* CaPtTeO6 in P312, p-type transport: HSE06+SOC (remark: The holes are so heavy that they may hop rather than move in bands, which the calculation assumes) maximum power factor divided by relaxation time at 300 K 14 ×10¹⁰ W/(m K² s), maximum power factor divided by relaxation time at 600 K 16 ×10¹⁰ W/(m K² s), maximum power factor divided by relaxation time at 900 K 16 ×10¹⁰ W/(m K² s)
* CdInSbSe in R3m, holes: r²SCAN+SOC (remark: The undoped crystal's own electrons and holes change the coefficient by 10 μV/K or more up to 10¹⁸ per cm³ at 300 K, up to 10¹⁹ at 600 K and up to 10²⁰ at 900 K, and the second set's often at heavier doping and lower temperature too. Those values, of which some even have their sign reversed, hang on the gap, and on giving electrons and holes the same relaxation time. r2SCAN usually makes a gap too narrow. HSE06 gives these bands a gap of 0.18 eV) maximum power factor divided by relaxation time at 300 K 3.2 ×10¹⁰ W/(m K² s), maximum power factor divided by relaxation time at 600 K 8.6 ×10¹⁰ W/(m K² s), maximum power factor divided by relaxation time at 900 K 17 ×10¹⁰ W/(m K² s)
* PrBi2O4Cl in P4/mmm, electron transport: HSE06 hybrid DFT maximum power factor divided by relaxation time at 300 K 2.5 ×10¹⁰ W/(m K² s), maximum power factor divided by relaxation time at 600 K 7.0 ×10¹⁰ W/(m K² s), maximum power factor divided by relaxation time at 900 K 13 ×10¹⁰ W/(m K² s)
* SrZrSi3O9 in P-6c2, p-type transport: HSE06+SOC maximum power factor divided by relaxation time at 300 K 13 ×10¹⁰ W/(m K² s), maximum power factor divided by relaxation time at 600 K 24 ×10¹⁰ W/(m K² s), maximum power factor divided by relaxation time at 900 K 28 ×10¹⁰ W/(m K² s)
* Zn3GaB6PO12 in R3m, p-type transport: HSE06+SOC maximum power factor divided by relaxation time at 300 K 25 ×10¹⁰ W/(m K² s), maximum power factor divided by relaxation time at 600 K 26 ×10¹⁰ W/(m K² s), maximum power factor divided by relaxation time at 900 K 22 ×10¹⁰ W/(m K² s)
* BaZn2Sb2 in Pnma, p-type transport: HSE06+SOC (S²σ/τ)_max at T = 300 K subject to abs(S) ≥ 100 μV/K 2.1 ×10¹⁰ W/(m K² s), (S²σ/τ)_max at T = 600 K subject to abs(S) ≥ 100 μV/K 7.9 ×10¹⁰ W/(m K² s), (S²σ/τ)_max at T = 900 K subject to abs(S) ≥ 100 μV/K 19 ×10¹⁰ W/(m K² s)
* Al2SnO4 in Ama2, electron transport: r²SCAN+SOC maximum power factor divided by relaxation time at 300 K 14 ×10¹⁰ W/(m K² s), maximum power factor divided by relaxation time at 600 K 31 ×10¹⁰ W/(m K² s), maximum power factor divided by relaxation time at 900 K 43 ×10¹⁰ W/(m K² s)
* K2Na4Be2O5 in P4_2/mnm, p-type transport: HSE06+SOC (remark: The holes are so heavy that they may hop rather than move in bands, which the calculation assumes) maximum power factor divided by relaxation time at 300 K 14 ×10¹⁰ W/(m K² s), maximum power factor divided by relaxation time at 600 K 13 ×10¹⁰ W/(m K² s), maximum power factor divided by relaxation time at 900 K 11 ×10¹⁰ W/(m K² s)
* AgAlTeSe in Cc, electron transport: r²SCAN+SOC (S²σ/τ)_max at T = 900 K subject to abs(S) ≥ 100 μV/K 7.5 ×10¹⁰ W/(m K² s)
* TeSe4 in Cc, electrons: HSE06+SOC maximum power factor divided by relaxation time at 300 K 13 ×10¹⁰ W/(m K² s), maximum power factor divided by relaxation time at 600 K 23 ×10¹⁰ W/(m K² s), maximum power factor divided by relaxation time at 900 K 26 ×10¹⁰ W/(m K² s)
* ferruccite (NaBF4) in Cmcm, electrons: r²SCAN+SOC maximum power factor divided by relaxation time at 300 K 3.3 ×10¹⁰ W/(m K² s), maximum power factor divided by relaxation time at 600 K 9.3 ×10¹⁰ W/(m K² s), maximum power factor divided by relaxation time at 900 K 17 ×10¹⁰ W/(m K² s)
* RbLaF4 in Pnma, electron transport: r²SCAN+SOC (remark: The electrons are so heavy that they may hop rather than move in bands, which the calculation assumes) maximum power factor divided by relaxation time at 300 K 1.7 ×10¹⁰ W/(m K² s), maximum power factor divided by relaxation time at 600 K 1.3 ×10¹⁰ W/(m K² s), maximum power factor divided by relaxation time at 900 K 1.1 ×10¹⁰ W/(m K² s)
* Cd2OS in Cm, electron transport: r²SCAN+SOC (remark: The undoped crystal's own electrons and holes change the coefficient by 10 μV/K or more up to 10¹⁸ per cm³ at 900 K, and the second set's often at heavier doping and lower temperature too. Those values hang on the gap, and on giving electrons and holes the same relaxation time. r2SCAN usually makes a gap too narrow. HSE06 gives these bands a gap of 1.19 eV) maximum power factor divided by relaxation time at 300 K 1.3 ×10¹⁰ W/(m K² s), maximum power factor divided by relaxation time at 600 K 3.6 ×10¹⁰ W/(m K² s), maximum power factor divided by relaxation time at 900 K 6.6 ×10¹⁰ W/(m K² s)
* CdSnAsP in I2_12_12_1, electron transport: r²SCAN+SOC (remark: The undoped crystal's own electrons and holes change the coefficient by 10 μV/K or more up to 10¹⁸ per cm³ at 900 K, and the second set's often at heavier doping and lower temperature too. Those values hang on the gap, and on giving electrons and holes the same relaxation time. r2SCAN usually makes a gap too narrow. HSE06 gives these bands a gap of 0.75 eV) (S²σ/τ)_max at T = 900 K subject to abs(S) ≥ 100 μV/K 4.1 ×10¹⁰ W/(m K² s)
* Pt5TlAs in P4/mmm, p-type transport: HSE06+SOC maximum power factor divided by relaxation time at 300 K 0.19 ×10¹⁰ W/(m K² s), maximum power factor divided by relaxation time at 600 K 0.60 ×10¹⁰ W/(m K² s), maximum power factor divided by relaxation time at 900 K 0.85 ×10¹⁰ W/(m K² s)
* Rb3ScCl6 in Fm-3m, p-type transport: r²SCAN+SOC maximum power factor divided by relaxation time at 300 K 18 ×10¹⁰ W/(m K² s), maximum power factor divided by relaxation time at 600 K 22 ×10¹⁰ W/(m K² s), maximum power factor divided by relaxation time at 900 K 22 ×10¹⁰ W/(m K² s)